orthorhombic SrIn2Se2S2 (space group No. 66), absolute temperature 600 K; r2SCAN+rVV10; median mean free path of heat-carrying phonons: 16 nm; median group velocity of heat-carrying phonons: 1.9 km s⁻¹; median relaxation time of heat-carrying phonons: 8.9 ps
tetragonal Fe2RhPd (space group No. 123); DFT (r2SCAN); Fe 3d electron count per atom (filled states): 6.4; iron 3d band centre (filled states only, Fermi level at zero): -3.68 eV; Rh 4d electron count per atom (filled states): 8.4; rhodium 4d band centre (filled states only, Fermi level at zero): -2.98 eV; Pd 4d electron count per atom (filled states): 9.3; palladium 4d band centre (filled states only, Fermi level at zero): -3.58 eV
tetragonal Ce2Pt2In (space group No. 127); DFT (r2SCAN); bare plasma frequency ωpl: 2.22 eV; rms electron group velocity at EF: 1.89 ×10⁵ m/s; ρ0 × λ: 22.9 ×10⁻¹⁶ Ω m²; minimum unscreened plasma frequency: 2.04 eV; maximum Drude plasma frequency: 2.53 eV; ρ × λ (best axis): 19.4 ×10⁻¹⁶ Ω m²
rhombohedral Pb3SnHgTe5 (space group No. 160); MACE-MPA-0 (machine-learned potential); cell volume per atom: 33.5 Å³ per atom
hexagonal Mg3Ni2Ir3B (space group No. 189); DFT (r2SCAN); Ni NQCC (absolute value): 6.59 MHz; highest NQR transition frequency for Ni: 3.29 MHz; EFG Vzz (B): -0.22 ×10²¹ V/m²; (Vxx − Vyy)/Vzz at the B site: 0.00; B NQCC (absolute value): 0.217 MHz
orthorhombic TiS3 (space group No. 63); HSE06 with spin–orbit coupling; intrinsic Saa(600 K): 614 μV/K; intrinsic Saa(900 K): 429 μV/K; thermopower S (undoped, b direction, 900 K): -29 μV/K; c-axis Seebeck coefficient αc (undoped, T = 600 K): -298 μV/K; c-axis Seebeck coefficient αc (undoped, T = 900 K): -181 μV/K
tetragonal AgCuHgSiSe4 (space group No. 82); r2SCAN+D3(BJ)-ATM; calculated band gap: 0.20 eV
Ba2MgCd3Ge4 (space group C222); DFT (PBEsol); cell volume per atom: 24.1 Å³ per atom